Computed values

Crystal; Space group; Theory; a-axis resistivity at room temperature [micro-ohm cm]; Resistivity parallel to c at room temperature [micro-ohm cm]
Sc2MgIr4Ga; P4/mmm; PBEsol + spin-orbit coupling; 8.1; 8.8
Ni2ZnAl; P4/mmm; r²SCAN; 7.7; 8.2
Y3PdPt2In3; P-62m; r²SCAN; 66; 22